crystal	space group	method	remark	result
Mg2ZnInGa	P21/m	DFT-r2SCAN	-	conventional cell volume (10 atoms) 205.8 Å³; volume per atom 20.58 Å³
Sr6AsP2At3	C2/m	PET-MAD-S 1.6 (machine-learned potential)	-	conventional cell volume 1786 Å³; number of atoms in the cell 48; volume per atom 37.21 Å³
Bi2CdSr2	Cmc21	DFT-HSE06	-	conventional cell volume 715.4 Å³; number of formula units Z 4
VNb2CN2	Cm	DFT-r2SCAN	-	conventional cell volume (Z = 2) 124.0 Å³
fcc argon	Fm-3m	DFT (LDA)	-	conventional cell volume 119.0 Å³; number of atoms in the cell 4
FeSi2	Cmce	TM	-	conventional cell volume 579.9 Å³; number of formula units Z 16; volume per atom 12.08 Å³
L12 Ni3Mn	Pm-3m	DFT-PBE	-	conventional cell volume 45.34 Å³; number of formula units Z 1
TiSn3O8	Immm	DFT-HSE06	-	conventional cell volume 278.3 Å³; number of formula units Z 2
alpha-cerium dicarbide	-	vdW-DF-cx	-	conventional cell volume 87.00 Å³; number of formula units Z 2
CdSrO2	Pmmm	DFT-HSE06	-	conventional cell volume (Z = 3) 179.3 Å³
CsCuF2	Pa-3	r2SCAN+U	-	conventional cell volume (Z = 4) 398.9 Å³
cadmium metagermanate	I-4	DFT-r2SCAN	-	conventional cell volume 627.6 Å³; number of atoms in the cell 40
VSb4	C2/c	DFT (LDA)	doubtful	conventional cell volume 507.8 Å³; number of formula units Z 4
Bi23MoSbAs7Se24	Cm	r2SCAN+rVV10	-	conventional cell volume (112 atoms) 3326 Å³
NbTiC	P3m1	DFT-PBE	-	conventional cell volume 40.71 Å³; number of atoms in the cell 3; volume per atom 13.57 Å³
Ca2MgZn	Fm-3m	DFT-r2SCAN	-	conventional cell volume 441.6 Å³; number of formula units Z 4
tin dioxide	P3121	DFT-r2SCAN	-	conventional cell volume 150.5 Å³; number of formula units Z 3
AgAuRb2Se2	C2/m	DFT-PBEsol	-	conventional cell volume (12 atoms) 423.7 Å³
Cd6Se3TeS2	P2	Stillinger-Weber (force field)	-	conventional cell volume (Z = 1) 319.4 Å³
alpha-V2O5	Pmmn	DFT-HSE06	doubtful: it relaxed to a cell whose proportions differ from the given one's by over 8%	conventional cell volume (Z = 2) 189.5 Å³
CdCu2SiSeTe3	Cm	DFT-r2SCAN	-	conventional cell volume 424.5 Å³; number of atoms in the cell 16
trirutile-type nickel tantalate	-	HSE06+D3	D3 may have made this false	conventional cell volume (Z = 2) 200.2 Å³
Cu2CrSnS4	P-42m	DFT-r2SCAN	-	conventional cell volume 161.2 Å³; number of atoms in the cell 8
Zr9C6As4	P-3m1	DFT-r2SCAN	-	conventional cell volume (19 atoms) 297.9 Å³; volume per atom 15.68 Å³